crystal & symmetry & functional & result \\
\hline
CoRh$_{2}$Ir$_{8}$ & No. 12 & DFT-r2SCAN & states at Fermi level with spin-orbit coupling 0.96 per eV per atom; cohesive energy with spin-orbit coupling 6.04 eV/atom \\
Sc$_{4}$Cu$_{3}$Au & No. 47 & DFT-r2SCAN & states at Fermi level with spin-orbit coupling 0.65 per eV per atom \\
Sr$_{2}$CuAu$_{3}$As$_{4}$ & No. 115 & DFT-r2SCAN & states at Fermi level with spin-orbit coupling 0.33 per eV per atom \\
SrCuAu$_{4}$In$_{2}$ & No. 166 & DFT-r2SCAN & states at Fermi level with spin-orbit coupling 0.34 per eV per atom \\